terbium arsenide (100) (Fm-3m) on HgCdTe$_{2}$(001) (P-4m2) [zincblende (100)] was studied in r2SCAN+rVV10 (remark: this method failed a lab check: work of separation), where its work of separation equals 0.49 J m-2. Within r2SCAN+rVV10 with HSE06 band edges, a substitutional O impurity at the Se site in beta-InSe (growth conditions most conducive to defect formation) is found to have a defect formation energy at the valence band maximum (q = 0) of 0.86 eV and a defect formation energy at the valence band maximum (q = -1) of 2.69 eV. Within GGA-PBEsol, GaNaCs$_{2}$Br$_{6}$ [Fm-3m] (using the Cs$_{2}$NaInBr$_{6}$ cell parameters) is found to have a calculated band gap of 1.48 eV. NiMn$_{3}$Zr$_{2}$ [R-3m] was studied in r²SCAN, where its stiffness matrix element C$_{11}$ equals 224 GPa, its stiffness matrix element C$_{12}$ equals 49.3 GPa, its stiffness matrix element C$_{13}$ equals 52.3 GPa, its stiffness matrix element C$_{33}$ equals 225 GPa, its stiffness matrix element C$_{44}$ equals 77.9 GPa and its stiffness matrix element C$_{14}$ equals 11.1 GPa. LiMgPO4 [Pnma] was studied in revPBE+D3, where its enthalpy of formation equals -2.55 eV atom⁻¹. ZnAg$_{2}$La$_{2}$ [C2/m] was studied in r²SCAN (remark: metallic, and in good metals electrons carry most of the heat), where its bulk modulus divided by modulus of rigidity equals 4.57, its v$_{l}$ equals 3.09 km s⁻¹, its transverse elastic wave velocity v$_{t}$ equals 1.27 km s⁻¹, its mean acoustic wave velocity equals 1.44 km s⁻¹, its θ$_{Debye}$ equals 145 K and its κ$_{ph}$,min equals 0.36 W/mK. Within r²SCAN, Rh$_{2}$CrK$_{2}$S$_{6}$ [C2/m] is found to have a V/N of 21.6 Å^3/atom. Zn3SnHg2S6 [P1] was studied in HSE, where its unit-cell edge length a equals 6.724 Å, its b-axis length equals 6.975 Å, its length of lattice vector c equals 6.995 Å, its ρ equals 5.297 g/cm³, its average nearest-neighbor distance equals 2.416 Å and its shortest bond length from Sn to its first coordination sphere equals 2.711 Å.